Task: estimate the r²SCAN result for ZnIr2Si (Fm-3m).
Answer: average net Bader charge per Ir atom -0.92 e, average net Bader charge per Zn atom 0.68 e and average net Bader charge per Si atom 1.16 e

Task: estimate the r²SCAN result for Pd2Eu5 (C2/c).
Answer: electric field gradient V_zz at Pd 3.88 ×10²¹ V/m², asymmetry parameter of the electric field gradient at Pd 0.57, modulus of the palladium nuclear quadrupole coupling e²Qq/h 61.9 MHz and highest pure quadrupole resonance frequency of palladium 17.6 MHz

Task: estimate the r²SCAN result for Ga3Pd5La2 (Ibam).
Answer: number of electrons in occupied 5d states per La atom 1.9, centroid of the occupied La 5d PDOS (E_F = 0) -2.60 eV, number of electrons in occupied 4f states per La atom 0.2, centroid of the occupied La 4f PDOS (E_F = 0) -2.04 eV, number of electrons in occupied 4d states per Pd atom 9.3 and centroid of the occupied Pd 4d PDOS (E_F = 0) -3.26 eV

Q: What does r²SCAN give for ordered Mg0.5Zn1.5Ag3 (P2_1/m)?
A: The density of states at the Fermi energy is 0.28 per eV per atom.

Q: What does DD-RSH-CAM give for the Ti_{i} defect in tetragonal lead titanium oxide?
A: The trap level E_t − E_v (3+/4+) is 1.69 eV and the trap depth E_c − E_t (3+/4+) is 2.16 eV.

Task: estimate the r²SCAN result for Y2TaRu3 (Cmmm) (remark: metallic, and in good metals electrons carry most of the heat).
Answer: bulk-to-shear modulus ratio 2.14, longitudinal wave speed c_L 5.03 km s⁻¹, speed of sound (transverse waves) 2.69 km s⁻¹, mean sound velocity v_m 3.01 km s⁻¹, Debye temperature θ_D 341 K and minimum lattice thermal conductivity κ_min 0.84 W/(m·K)

Task: estimate the r2SCAN+rVV10 result for orthorhombic SiP (Cmc21) (at 600 K).
Answer: median mean free path of heat carriers 92 nm, median group velocity of heat-carrying phonons 3.6 km s⁻¹ and median relaxation time τ of the heat carriers 18 ps

Task: estimate the r2SCAN+rVV10 with HSE06 band edges result for the Br_{Te} defect in GeNb2Te4 (P2_1/c) (Wyckoff position 4e (0.37, 0.74, 0.12), at the chemical potential limit most favorable to the defect).
Answer: defect formation energy E^f for a mid-gap Fermi level 1.05 eV

Q: What does r²SCAN give for Cu2BaLiP2 (P-3m1)?
A: The electric field gradient V_zz at Li is 0.02 ×10²¹ V/m², the electric field gradient V_zz at Ba is -9.20 ×10²¹ V/m², the asymmetry parameter of the electric field gradient at Ba is 0.00, the modulus of the barium nuclear quadrupole coupling e²Qq/h is 52.5 MHz, the highest pure quadrupole resonance frequency of barium is 26.2 MHz and the electric field gradient V_zz at Cu is 2.10 ×10²¹ V/m².

Task: estimate the HSE result for PbNiCoCd (F-43m) (remark: without LO-TO splitting).
Answer: maximum zone-center phonon frequency (no LO-TO splitting) 156 1/cm

Task: estimate the r2SCAN+rVV10 with HSE06 band edges result for the V_{H} defect in indium(III) formate (C3H3InO6) (P6_3) (on the 6c site with fractional coordinates (0.2, 0.7, 0.79)).
Answer: trap level E_t − E_v (-/+) 3.85 eV and trap depth E_c − E_t (-/+) 2.95 eV

Task: estimate the HSE result for AlLiRb2Sb2 (Ibam).
Answer: calculated band gap 1.78 eV

Task: estimate the PBEsol + spin-orbit coupling result for In2Te (P-3m1).
Answer: phonon energy at which the cumulative resistivity at 77 K reaches 50% of its total 6.6 meV

Q: What does r²SCAN give for K2NiF4-type ZrSr2O4?
A: The B_0 is 129 GPa.

Q: What does HSE give for 6H-perovskite Ru2ErBa3O9?
A: The high-frequency dielectric constant ε_∞ is 5.62, the RI is 2.37, the optical anisotropy Δn is 0.521, the below-gap reflectance is 0.165 and the high-frequency polarizability α_∞ is 31.3 Å³ per formula unit.

Task: estimate the r²SCAN result for CaFeZr2N4 (Cmcm).
Answer: magnetic moment 0.00 Bohr magnetons per atom